Computed values

Crystal  Symmetry  Method  Result
MgSc2Zr  P4/mmm  DFT (PBEsol)  volume of the conventional unit cell 91.16 Å³; number of atoms in the cell 4
ZrSi3C4  P3m1  MACE-MPA-0 (machine-learned potential)  unit cell volume 95.28 Å³; number of atoms in the cell 8
W2Na3O7  I4/mmm  r2SCAN+U  conventional cell volume 294.5 Å³; number of formula units Z 2
CdLiNaSe2  P3m1  r2SCANh  conventional cell volume 115.8 Å³; number of atoms in the cell 5
LiRbGeF6  F-43m  DFT (r2SCAN)  unit cell volume (Z = 4) 503.3 Å³
AlTlNAs  R3m  HISS  cell volume (hexagonal axes, 24 atoms) 447.1 Å³; volume per atom 18.63 Å³
NbBaO2N  Pmc21  hybrid DFT (HSE06)  volume of the unit cell 143.8 Å³; number of atoms in the cell 10
CuAu-I ordered GaInAs2  P-4m2  AM05  cell volume V 103.9 Å³; number of formula units Z 1; volume per atom 25.98 Å³
K3HI2  P4/mmm  PET-OMat-S+D3(BJ) (machine-learned potential)  volume of the unit cell 248.7 Å³; number of atoms in the cell 6
EuRh3B2H2  Cmmm  DFT (r2SCAN)  volume of the unit cell (16 atoms) 174.4 Å³
cubic perovskite lanthanum manganese oxide  -  DFT (PBE)  unit cell volume 59.91 Å³; number of atoms in the cell 5
NaAs  P4/mmm  DFT (PBEsol)  cell volume (2 atoms) 39.53 Å³